First-principles data

formula, space group, theory, remark, result
Co7Pt, #225, r²SCAN, -, cell volume V 370.2 Å³; number of formula units Z 4
Cr6S, #162, BLYP, -, unit-cell volume (Z = 1) 91.14 Å³; volume per atom 13.02 Å³
SmRuGe, #62, r²SCAN, -, cell volume V (Z = 4) 231.1 Å³
fcc Ca, #225, GGA-PBEsol, -, volume of the unit cell (4 atoms) 162.4 Å³; volume per atom 40.59 Å³
Mg3CdZr4Zn4, I4mm, GGA-PBEsol, -, cell volume V 454.1 Å³; number of atoms in the cell 24; volume per atom 18.92 Å³
Cd3MnFe4Ga4S16, #1, HSE06, -, cell volume V 642.9 Å³; number of formula units Z 1; volume per atom 22.96 Å³
LiAg3I4, #121, GGA-PBEsol, -, unit cell volume 529.3 Å³; number of atoms in the cell 16
Ba2Cd, #139, r2SCAN+rVV10, -, cell volume 275.6 Å³; number of formula units Z 2
MgSi, P21/m, r²SCAN, -, volume of the unit cell 226.9 Å³; number of atoms in the cell 12
Pb4Ga4GeS12, #114, r2SCAN+D3, -, unit-cell volume (42 atoms) 982.8 Å³
Pt2Si, I4/mmm, LDA, -, cell volume (6 atoms) 90.06 Å³
KCNTe, #57, PET-OMAD-S (machine-learned potential), -, unit cell volume (Z = 4) 402.8 Å³
CoPd5Ge2Si, #6, MACE-MPA-0 (machine-learned potential), -, cell volume 133.3 Å³; number of atoms in the cell 9
Sb2Se2S, #166, r²SCAN, -, unit cell volume (hexagonal axes) 408.4 Å³; number of atoms in the cell 15; volume per atom 27.23 Å³
Sc2Fe3Co, #166, r²SCAN, -, "cell volume V (hexagonal axes, Z = 3) 260.6 Å³"
Pt5Zn, #123, vdW-DF-cx, -, cell volume 89.03 Å³; number of formula units Z 1
Ba2Zn2Ge3, #12, r²SCAN, -, unit cell volume 754.3 Å³; number of formula units Z 4
VFe4Co, #123, r²SCAN, -, unit cell volume (6 atoms) 71.10 Å³
Mg2ZnO3, #12, r²SCAN, -, cell volume 225.6 Å³; number of atoms in the cell 24; volume per atom 9.400 Å³
Gd5Y11O24, #1, r²SCAN, -, conventional cell volume (Z = 1) 607.2 Å³
HgZnTe2, Pmn21, GGA-PBEsol, -, unit cell volume 247.8 Å³; number of formula units Z 2
wurtzite CdTe, -, GGA-PBE, -, cell volume 145.1 Å³; number of atoms in the cell 4; volume per atom 36.28 Å³
Cs2CdU3O12, #166, r²SCAN, -, unit cell volume (hexagonal axes) 1030 Å³; number of formula units Z 3
LaN, #59, r2SCAN+rVV10, -, volume of the conventional unit cell 74.08 Å³; number of formula units Z 2
Ba2RuGaO6, #225, MACE-MPA-0 (machine-learned potential), not the ground state, unit cell volume (40 atoms) 529.7 Å³
SnGe6, #148, r2SCAN+rVV10, -, cell volume V (hexagonal axes) 1014 Å³; number of formula units Z 6
Si2GeO6, C2, rigid-ion Morse (force field), -, volume of the conventional unit cell 247.4 Å³; number of formula units Z 2
Pt3Bi5Te, #10, r2SCAN+rVV10, -, unit cell volume 473.2 Å³; number of formula units Z 2
rock-salt GeSe, #225, r²SCAN, -, unit cell volume (8 atoms) 177.4 Å³; volume per atom 22.17 Å³
Cd2PtZn, #123, GGA-PBEsol, -, unit cell volume (Z = 1) 69.03 Å³; volume per atom 17.26 Å³
Mn3Fe2V(PO4)6, P1, r2SCAN+U, -, volume of the conventional unit cell (Z = 1) 429.8 Å³
Cu3SbTe4, #121, r2SCAN+rVV10, -, cell volume V 438.9 Å³; number of formula units Z 2